Sc5Ir4Ga (P4/mmm, #123) / DFT-r2SCAN / reflection dip wavelength λ_dip: 400 nm / reflectance at the dip: 35 %
RbNaN4 (I41/amd) / DFT-r2SCAN / reflection dip wavelength λ_dip: 430 nm / reflectance at the dip: 0.0 %
Y3NiPt2Pb3 (P-62m, #189) / DFT-r2SCAN / reflection dip wavelength λ_dip: 490 nm / reflectance at the dip: 50 %
Ag5AsS5 (C2/m, #12) / DFT-r2SCAN / reflection dip wavelength λ_dip: 620 nm / reflectance at the dip: 29 %
La2ScPd4Si3 (P-4m2) / DFT-r2SCAN / reflection dip wavelength λ_dip: 400 nm / reflectance at the dip: 34 %
K2Cu2Te5 (Cmcm, #63) / r2SCAN+rVV10 / reflection dip wavelength λ_dip: 390 nm / reflectance at the dip: 26 %
LaAlSn (I41md, #109) / DFT-r2SCAN / reflection dip wavelength λ_dip: 550 nm / reflectance at the dip: 42 %
Mg3Ni2Ge3 (Cmcm, #63) / DFT-r2SCAN / reflection dip wavelength λ_dip: 490 nm / reflectance at the dip: 46 %
LaPdGa3 (Cmcm, #63) / DFT-r2SCAN / reflection dip wavelength λ_dip: 460 nm / reflectance at the dip: 47 %
Y4PtIn (F-43m, #216) / DFT-r2SCAN / reflection dip wavelength λ_dip: 640 nm / reflectance at the dip: 48 %
Mg2Ni3Si2 (Pmma, #51) / DFT-r2SCAN / reflection dip wavelength λ_dip: 400 nm / reflectance at the dip: 40 %
Mg2Pd5InSi2 (P4/mbm, #127) / DFT-r2SCAN / reflection dip wavelength λ_dip: 610 nm / reflectance at the dip: 51 %
Ba2CuAu6Ga (R-3m) / DFT-r2SCAN / reflection dip wavelength λ_dip: 660 nm / reflectance at the dip: 50 %
HfAgZn (P4/nmm) / DFT-r2SCAN / reflection dip wavelength λ_dip: 610 nm / reflectance at the dip: 56 %
Sr2PdGa3Sn4 (P-4m2, #115) / DFT-r2SCAN / reflection dip wavelength λ_dip: 510 nm / reflectance at the dip: 56 %
Ba3Ir2Zn7 (I4/mmm, #139) / DFT-r2SCAN / reflection dip wavelength λ_dip: 610 nm / reflectance at the dip: 30 %